Computed values

According to r²SCAN+rVV10, C12H20N2O2 (space group No. 15) has an elastic constant (C44) of 4.8 GPa, an elastic constant (C55) of 8.9 GPa, an elastic constant (C66) of 5.1 GPa, an elastic constant (C15) of -1.0 GPa, an elastic constant (C25) of 0.5 GPa and an elastic constant (C35) of 2.1 GPa.
At the r2SCAN meta-GGA level, BaSrCuO3 (space group No. 12) shows an elastic constant (C11) of 180 GPa, an elastic constant (C12) of 72.4 GPa, an elastic constant (C13) of 64.8 GPa, an elastic constant (C22) of 175 GPa, an elastic constant (C23) of 58.2 GPa and an elastic constant (C33) of 150 GPa.
At the r²SCAN+rVV10 level, Ba8NSe3S3 (space group No. 166) shows an elastic constant (C11) of 67.5 GPa, an elastic constant (C12) of 23.0 GPa, an elastic constant (C13) of 29.3 GPa, an elastic constant (C33) of 62.8 GPa, an elastic constant (C44) of 28.6 GPa and an elastic constant (C14) of -9.0 GPa.
At the r2SCAN meta-GGA level, Y2Zn3In3 (space group No. 47) shows an elastic constant (C11) of 112 GPa, an elastic constant (C12) of 43.7 GPa, an elastic constant (C13) of 43.8 GPa, an elastic constant (C22) of 115 GPa, an elastic constant (C23) of 47.8 GPa and an elastic constant (C33) of 115 GPa.
At the r²SCAN+U level, CoInF5 (space group No. 15) shows an elastic constant (C46) of -5.8 GPa.
At the r2SCAN meta-GGA level, chalcopyrite BeSnAs2 (space group No. 122) shows an elastic constant (C11) of 113 GPa, an elastic constant (C12) of 47.5 GPa, an elastic constant (C13) of 44.6 GPa, an elastic constant (C33) of 113 GPa, an elastic constant (C44) of 56.9 GPa and an elastic constant (C66) of 59.7 GPa.
According to r2SCAN meta-GGA, W8Ru (space group No. 139) has an elastic constant (C11) of 514 GPa, an elastic constant (C12) of 212 GPa, an elastic constant (C13) of 220 GPa, an elastic constant (C33) of 518 GPa, an elastic constant (C44) of 142 GPa and an elastic constant (C66) of 134 GPa.
According to r2SCAN meta-GGA, Rb2Nb3O5Cl7 (space group No. 15) has an elastic constant (C46) of -5.7 GPa.
At the r2SCAN meta-GGA level, Sc3Pd4In (space group No. 166) shows an elastic constant (C11) of 187 GPa, an elastic constant (C12) of 97.9 GPa, an elastic constant (C13) of 90.2 GPa, an elastic constant (C33) of 187 GPa, an elastic constant (C44) of 35.4 GPa and an elastic constant (C14) of -10.3 GPa.
At the r2SCAN meta-GGA level, FePt6Zn5 (space group Immm) shows an elastic constant (C44) of 91.7 GPa, an elastic constant (C55) of 108 GPa and an elastic constant (C66) of 86.4 GPa.
According to r²SCAN+U, CaCo2(P2O7)2 (space group No. 1) has an elastic constant (C44) of 45.3 GPa, an elastic constant (C55) of 59.6 GPa, an elastic constant (C66) of 38.1 GPa, an elastic constant (C14) of 0.5 GPa, an elastic constant (C15) of 4.5 GPa and an elastic constant (C16) of 12.3 GPa.
According to r2SCAN meta-GGA, B20 TcSi has an elastic constant (C11) of 336 GPa, an elastic constant (C12) of 195 GPa and an elastic constant (C44) of 143 GPa.
According to r2SCAN meta-GGA, Sr4PtZn3 (space group No. 25) has an elastic constant (C11) of 44.4 GPa, an elastic constant (C12) of 21.6 GPa, an elastic constant (C13) of 25.4 GPa, an elastic constant (C22) of 58.2 GPa, an elastic constant (C23) of 23.3 GPa and an elastic constant (C33) of 37.5 GPa.
At the r2SCAN meta-GGA level, Al(SeO4)F (space group No. 15) shows an elastic constant (C46) of 3.9 GPa.
According to r2SCAN meta-GGA, ScHf3Zr2N6 (space group C2/m) has an elastic constant (C44) of 216 GPa, an elastic constant (C55) of 153 GPa, an elastic constant (C66) of 150 GPa, an elastic constant (C15) of 34.6 GPa, an elastic constant (C25) of -18.4 GPa and an elastic constant (C35) of -8.1 GPa.
At the r2SCAN meta-GGA level, BaNi2Si2 (space group No. 63) shows an elastic constant (C11) of 185 GPa, an elastic constant (C12) of 60.1 GPa, an elastic constant (C13) of 16.1 GPa, an elastic constant (C22) of 135 GPa, an elastic constant (C23) of 44.3 GPa and an elastic constant (C33) of 95.0 GPa.
At the r²SCAN+rVV10 level, Sr4As2Se (space group No. 227) shows an elastic constant (C11) of 39.4 GPa, an elastic constant (C12) of 29.2 GPa and an elastic constant (C44) of 12.6 GPa.
At the r2SCAN meta-GGA level, neodymium magnesium titanate (Nd2MgTiO6) (space group No. 14) shows an elastic constant (C44) of 118 GPa, an elastic constant (C55) of 104 GPa, an elastic constant (C66) of 86.8 GPa, an elastic constant (C15) of 1.9 GPa, an elastic constant (C25) of -4.9 GPa and an elastic constant (C35) of 5.2 GPa.
At the r2SCAN meta-GGA level, CuMgP4O12 (space group No. 15) shows an elastic constant (C11) of 96.0 GPa, an elastic constant (C12) of 43.5 GPa, an elastic constant (C13) of 46.5 GPa, an elastic constant (C22) of 123 GPa, an elastic constant (C23) of 53.3 GPa and an elastic constant (C33) of 103 GPa.
At the r2SCAN meta-GGA level, Nb7Mo5 (space group No. 65) shows an elastic constant (C11) of 346 GPa, an elastic constant (C12) of 141 GPa, an elastic constant (C13) of 144 GPa, an elastic constant (C22) of 350 GPa, an elastic constant (C23) of 140 GPa and an elastic constant (C33) of 367 GPa.
At the r²SCAN+rVV10 level, Ge5F12 (space group No. 14) shows an elastic constant (C46) of -0.2 GPa.
At the r2SCAN meta-GGA level, Sr2Mg6Zn3 (space group P-62m) shows an elastic constant (C11) of 42.3 GPa, an elastic constant (C12) of 27.0 GPa, an elastic constant (C13) of 33.0 GPa, an elastic constant (C33) of 36.1 GPa and an elastic constant (C44) of 19.1 GPa.
At the r2SCAN meta-GGA level, Zr2MnGa8 (space group No. 123) shows an elastic constant (C11) of 169 GPa, an elastic constant (C12) of 45.0 GPa, an elastic constant (C13) of 75.9 GPa, an elastic constant (C33) of 161 GPa, an elastic constant (C44) of 46.7 GPa and an elastic constant (C66) of 43.8 GPa.
According to r2SCAN meta-GGA, InNbTeO5(TeO3) (space group No. 29) has an elastic constant (C11) of 144 GPa, an elastic constant (C12) of 33.3 GPa, an elastic constant (C13) of 61.6 GPa, an elastic constant (C22) of 121 GPa, an elastic constant (C23) of 31.8 GPa and an elastic constant (C33) of 202 GPa.